Simulation summary

Ca1 Cr1 O3 (Pm-3m) | PBEsol+DMFT (remark: not the ground state) | coefficient of the T-linear term in the electronic heat capacity 23.540 mJ/(mol K²)
Co1 In1 Ni1 Sb1 (Pmma), biaxial ε<sub>∥</sub> = +3%, (100) plane | PBEsol+DMFT | coefficient of the T-linear term in the electronic heat capacity 27.492 mJ/(mol K²)
NiBiSe (P213) | PBEsol+DMFT | coefficient of the T-linear term in the electronic heat capacity 4.590 mJ/(mol K²)
Al1 Ni4 Sb1 (F-43m) | PBEsol+DMFT | coefficient of the T-linear term in the electronic heat capacity 9.210 mJ/(mol K²)
Se4 V1 (P4/mcc), at the lattice parameters of NbSe<sub>4</sub> | PBEsol+DMFT | coefficient of the T-linear term in the electronic heat capacity 6.210 mJ/(mol K²)
Ti3Cu (Fm-3m) | PBEsol+DMFT | coefficient of the T-linear term in the electronic heat capacity 26.016 mJ/(mol K²)
CuPtNiAl3 (P4mm) | PBEsol+DMFT | coefficient of the T-linear term in the electronic heat capacity 4.266 mJ/(mol K²)
C2 Ga2 Nb1 Zr3 (P3m1) | PBEsol+DMFT | coefficient of the T-linear term in the electronic heat capacity 7.128 mJ/(mol K²)
Fe2 Mn3 Ni2 (Imm2), at 15 GPa | PBEsol+DMFT | coefficient of the T-linear term in the electronic heat capacity 39.557 mJ/(mol K²)
Mo1 Re1 Se8 Ta1 W1 (Pmm2) | PBEsol+DMFT | coefficient of the T-linear term in the electronic heat capacity 14.10 mJ/(mol K²)
WMnGaC (P-6m2) | PBEsol+DMFT | coefficient of the T-linear term in the electronic heat capacity 25.112 mJ/(mol K²)
Ir1 Nb1, slab cut parallel to the (101) plane, t ≈ 9 Å, outermost Nb atoms replaced with Ta | PBEsol+DMFT | coefficient of the T-linear term in the electronic heat capacity 3.776 mJ/(mol K²)
Mo1 Pt1 Rh1 (I4mm) | PBEsol+DMFT | coefficient of the T-linear term in the electronic heat capacity 6.075 mJ/(mol K²)
Cd1 Ga1 Mg1 Ti1 (Pmmm), biaxial ε<sub>∥</sub> = -1.5%, (010) plane | PBEsol+DMFT | coefficient of the T-linear term in the electronic heat capacity 6.080 mJ/(mol K²)
Co1 Fe2 Mn3 Ni2 (R3m) | PBEsol+DMFT | coefficient of the T-linear term in the electronic heat capacity 60.960 mJ/(mol K²)
Cu1 Fe2 Si1 (Fm-3m) | PBEsol+DMFT | coefficient of the T-linear term in the electronic heat capacity 28.592 mJ/(mol K²)